Calculated properties

indium plutonium tin bromide (InPuSnBr6) (P-31c) by r²SCAN+rVV10 -> hole effective density of states (Nv) at room temperature 1.2e+19 cm^-3, E(VB) − E(VB−1) in the spin channel of the valence-band maximum 0.08 eV, energy separation between the spin-up and spin-down valence-band maxima 0.28 eV
Rh2Al2Sn (P-3m1) by LDA (VWN) -> calculated energy gap 0.00 eV
ordered GaP0.5Sb0.5 (I-42d) by PET-OMAD-S+D3(BJ) (machine-learned potential) -> mean atomic volume 23.0 A^3/atom
Pt3SiGe4 (R3m) by r²SCAN+SOC -> mean atomic volume 19.4 A^3/atom
Y-Ni-Zn compound Y2Ni3Zn (P63/mmc) by r²SCAN -> L* (CIELAB colour) 84, CIELAB red-green coordinate a* 0.00, b* 6, CIELAB chroma C* 6
vanadium indium carbide (V4InC3) (P63/mmc) by r²SCAN -> L* (CIELAB colour) 77, CIELAB red-green coordinate a* 5, b* 0.00, CIELAB chroma C* 5
Ti2Pt2SnSi (Pm), Si vacancy, site 1a at 0.25 0 0.24 by DD-RSH-CAM -> (-1/-2) level relative to the valence band maximum 0.79 eV, (-1/-2) level's depth below the conduction band minimum 0.43 eV, (-2/-3) level relative to the valence band maximum 0.96 eV, (-2/-3) level's depth below the conduction band minimum 0.26 eV, (-3/-4) level relative to the valence band maximum 1.22 eV
Ag4SnSiS2Te4 (Cm) by HSE06 -> lattice parameter a 7.465 Å, b lattice parameter 13.38 Å, unit cell dimension c 6.899 Å, theoretical density 5.559 g cm⁻³, mean nearest-neighbor separation 2.495 Å, interaxial angle β in the conventional cell 91.75 deg
NZP-type SrZr4(PO4)6, O vacancy (VO), Wyck. 18f, x/a = 0.0, y/b = 0.18, z/c = 0.09 by r²SCAN with HSE06 band edges -> ZPL position for hole capture by a center of charge -1 5.65 eV, structural relaxation energy after a defect of charge -1 captures a hole 1.13 eV, avg. phonon energy (h⁺ capture at q = -1) 91 meV, classical energy barrier for hole capture by multiphonon emission at charge -1 4.50 eV, luminescence band maximum for radiative capture of a hole by the defect with charge -1 4.52 eV, emission linewidth at room temperature for hole capture by the -1 charge state 0.78 eV
zirconium rhodium nitride (Zr6RhN) (P-1) by r²SCAN -> formation energy from the elements -0.68 eV atom⁻¹
RbCdAuS2 (Pcca), holes by HSE06+SOC -> highest power factor normalised by the relaxation time at room temperature 4.5 ×10¹⁰ W/(m K² s), highest power factor normalised by the relaxation time at 600 K 12 ×10¹⁰ W/(m K² s), highest power factor normalised by the relaxation time at 900 K 21 ×10¹⁰ W/(m K² s)
barium antimonide (BaSb) (P-62m), absolute temperature 300 K by r²SCAN+rVV10 -> lattice thermal conductivity along the a axis 2.2 W/m·K, lattice contribution to the b-axis thermal conductivity 2.2 W/m·K, lattice thermal conductivity along the c axis 2.1 W/m·K